DFT results

[r2SCAN] Mg3MoN4 in P21/m, (100) surface: surface energy per unit area = 0.7 J m⁻²
[r2SCAN] sodium strontium lanthanum fluoride NaSrLaF₆ in P3, (101̄2) slab: surface energy per unit area = 0.7 J m⁻²
[r2SCAN+rVV10] ZrAsS (110) in P4/nmm: surface energy per unit area = 0.7 J m⁻²
[r2SCAN] chiolite Na₅Al₃F₁₄ (001), terminated by a half-occupied layer of Na, with F beneath: surface energy per unit area = 0.6 J m⁻²
[r2SCAN] magnesium zinc bromide MgZnBr₄ in P2/m, (113) slab: surface energy per unit area = 0.1 J m⁻²
[BEEF-vdW] cobalt silicide Co₃Si in Cmcm, (010) slab, 11.0 Å film (remark: doubtful: it includes the strain energy of another functional's geometry): surface energy per unit area = 2.5 J m⁻²
[r2SCAN] titanium molybdenum nitride TiMoN₂ in P6₃/mmc, (202̄1) slab: surface energy per unit area = 1.8 J m⁻²
[PBEsol] Cu₃Sn intermetallic in Pmma, (001) slab: surface energy per unit area = 0.9 J m⁻²